First-principles data

C12H8O3S [P-1, triclinic] by r2SCAN+rVV10 => volume of the conventional unit cell 472.8 Å³, number of formula units Z 2
Mg3NiN [Pm-3m] by r2SCAN => conventional cell volume 71.75 Å³, number of atoms in the cell 5
ordered In0.5Ga0.5As0.25P0.5Sb0.25 [P2, monoclinic] by HISS => unit cell volume (8 atoms) 201.4 Å³
C8F8 [I41/a] by r2SCAN+rVV10 => conventional cell volume (128 atoms) 1509 Å³, volume per atom 11.79 Å³